Within r2SCAN, PrAu2Al2 (P4/nmm) is found to have a unscreened plasma energy of free electrons of 5.20 eV, a least unscreened plasma energy over polarisations of 4.24 eV, a lowest plasmon of 12.44 eV, a plasmonic quality −ε1/ε2 at 633 nm of 0.39, a sunlight absorbed by an opaque piece of 39 % and a daylight through a 10 nm film of 39 %.

CoWO3(BO3) (P-1) was studied in r2SCAN+U, where its volume equals 10.2 Å³/atom.

SrLaAuSe3 (P21/m) was studied in r2SCAN+rVV10, where its mean Bader charge (Sr) equals 1.52 e, its mean Bader charge (La) equals 1.82 e, its mean Bader charge (Au) equals -0.16 e and its mean Bader charge (Se) equals -1.06 e.

Within HSE06, the C-vacancy pair (C_Si–V_Si) in 4H-carborundum (remark: C_Si–v_Si can rearrange into a lower defect; v_Si can rearrange into a lower defect) is found to have a binding energy (positive if they attract) (C_Si(0) + v_Si(0) → C_Si–v_Si(0)) of 0.41 eV, a binding energy (positive if they attract) (C_Si(0) + v_Si(-1) → C_Si–v_Si(-1)) of 0.29 eV, a binding energy (positive if they attract) (C_Si(0) + v_Si(-2) → C_Si–v_Si(-2)) of 0.32 eV and a binding energy (positive if they attract) (C_Si(0) + v_Si(-3) → C_Si–v_Si(-3)) of 0.24 eV.

Zn2Si2SbAs3 (C2) was studied in HSE06 + spin-orbit coupling, where its undoped conductivity over relaxation time (900 K) equals 0.0014 ×10¹⁸ per Ω m s.

SrLa2Pd9 (R-3m) was studied in r2SCAN, where its interband ε2 (0.5 eV) equals 37, its interband ε2 (0.75 eV) equals 42, its interband ε2 (1 eV) equals 30, its interband ε2 (1.25 eV) equals 31, its interband ε2 (1.5 eV) equals 32 and its interband ε2 (2 eV) equals 21.

Within MACE-MPA-0 (machine-learned potential), LiZn2InSe4 (I-42m) (remark: without LO-TO splitting) is found to have a top optical phonon of 379 cm-1.

Within LDA, Ti2TaGe2Si4 (C222) is found to have a density of states within about 0.2 eV of the Fermi level of 0.309 states/eV per atom.

Within HSE06 + spin-orbit coupling, Au3SbS3 (R3c) is found to have a undoped conductivity over relaxation time (900 K) of 5.6e-05 ×10¹⁸ per Ω m s.

C11H24N2O4 (P1) was studied in r2SCAN+rVV10, where its switching barrier upper bound equals 136 meV/atom, its polar well depth upper bound equals 136 meV/atom and its non-polar reference's energy above the crystal equals 136 meV/atom.

Within r2SCAN, a dilute Co dopant in Ca5Ir3O12 (P-62m) (remark: it replaces Ir; with a chemical potential of -1.1 eV for the replaced atom) is found to have a heat of solution from its element of -1.41 eV.

Electron carriers in BaGeTeO6 (P-6c2) was studied in r2SCAN + spin-orbit coupling, where its Seebeck coefficient at 300 K (doping 1e+18 per cm³) equals -405 μV/K, its Seebeck coefficient at 300 K (doping 1e+19 per cm³) equals -214 μV/K and its Seebeck coefficient at 300 K (doping 1e+20 per cm³) equals -75 μV/K.

A vacancy on the In sublattice (V_In) in CuInZrSe3 (Cmcm) was studied in r2SCAN with HSE06 band edges, where its transition level above valence band (0/-1) equals 0.00 eV and its transition level below conduction band (0/-1) equals 0.79 eV.

Within r2SCAN, ScHfSi4 (Amm2) is found to have a plasma frequency of 4.32 eV, a rms Fermi velocity of 6.87 ×10⁵ m/s, a resistivity times mean free path of 19.2 ×10⁻¹⁶ Ω m², a lowest plasma frequency of 2.91 eV, a highest plasma frequency of 5.16 eV and a resistivity times mean free path along best axis of 14.1 ×10⁻¹⁶ Ω m².

K2EuMgSb2 (Pmc21) was studied in r2SCAN+rVV10, where its effective density of valence states at 300 K equals 1.7e+20 per cm³, its distance to the next valence band of its spin equals 0.02 eV and its distance to the valence top of the other spin equals 0.96 eV.

ordered Hf0.5Zr0.5S0.25Se1.75 (P3m1) (under biaxial strain of +3% in the (0001) plane) was studied in rev-vdW-DF2, where its energy relative to the unstrained cell equals 17.60 meV/atom and its mean in-plane stress, positive in tension equals 3.676 GPa.

Within r2SCAN, FeIr3 (Pm-3m) (300 K) is found to have a cubic forces at classical thermal displacements percent of harmonic of 16, a four phonon percent of heat carrying phonons scattering of 10 and a tunnelling percent of conductivity of 2.

LaIr3Ge2 (P6/mmm) was studied in r2SCAN, where its strongest Raman line equals 218 cm-1.

FeRu2Al3 (P4/mmm) was studied in r2SCAN, where its absorption of a small sphere in water (400 to 700 nm) equals 17 μm²/μm³ and its absorption of a small sphere in water (700 to 1350 nm) equals 6.4 μm²/μm³.

Within r2SCAN+U, TmVO3 (Pnma) (remark: 4f levels left out; 4f moments left out) is found to have a gap slope with pressure of -2.2 meV/GPa, a theoretical gap slope with log volume of 0.46 eV, a theoretical least direct gap slope with log volume of 0.40 eV, a log moment slope with log volume of 0.29 and a hydrostatic bulk modulus of 206 GPa.

Within r2SCAN, Au3AsS3 (R3c) (at 300 K) is found to have a lattice thermal conductivity within one 100 nm grain (a) of 0.72 W/(m K), a lattice thermal conductivity within one 100 nm grain (b) of 0.72 W/(m K) and a lattice thermal conductivity within one 100 nm grain (c) of 0.86 W/(m K).

YIrAs (P-62m) was studied in r2SCAN, where its elastic constant (C11) equals 236 GPa, its elastic constant (C12) equals 117 GPa, its elastic constant (C13) equals 104 GPa, its elastic constant (C33) equals 264 GPa and its elastic constant (C44) equals 64.0 GPa.

La4RhInGe4 (C2/m) was studied in r2SCAN, where its plasma frequency equals 1.59 eV, its rms Fermi velocity equals 2.10 ×10⁵ m/s, its resistivity times mean free path equals 44.4 ×10⁻¹⁶ Ω m², its lowest plasma frequency equals 1.22 eV, its highest plasma frequency equals 1.76 eV and its resistivity times mean free path along best axis equals 37.0 ×10⁻¹⁶ Ω m².

MnSnF4 (P-1) was studied in r2SCAN+U, where its nearest neighbours (Mn–F) equals 2.07 Å and its nearest neighbours (Sn–F) equals 2.11 Å.

Within r2SCAN+rVV10, C6H5BrN2O2 (Pna21) is found to have a theoretical band gap of 2.12 eV.

Within r2SCAN+U, Na3Ag3CoCl8 (R-3m) is found to have an energy above hull of 12 meV/atom and a density of 3.59 g/cm³.

Within r2SCAN+rVV10, C5H7ClN2O3S (P21/c) is found to have a mean electron mass of 9.90 m_e.

Within r2SCAN+rVV10, LaCoSn2Bi (P4/mmm) is found to have an energy of formation of -0.41 eV/atom.

a BiOCl(001) [P4/nmm]/MoSe2(0001) [P63/mmc] junction was studied in r2SCAN+rVV10, where its work of separation equals 0.267 J/m², its shortest distance across equals 3.51 Å and its interface dipole equals -0.0393 eV.

Within r2SCAN+rVV10, Cs2LiNbS4 (P-1) is found to have a bulk over shear modulus of 2.17, a longitudinal sound speed of 3.10 km/s, a transverse sound speed of 1.66 km/s, a mean sound speed of 1.85 km/s, a Debye temperature of 177 K and a minimum lattice thermal conductivity of 0.37 W/(m K).

Within HSE06, MgSi10C10 (R3m) is found to have a theoretical band gap of 2.20 eV.

Pt3S (I4/mmm) was studied in r2SCAN+rVV10, where its volume equals 16.9 Å³/atom.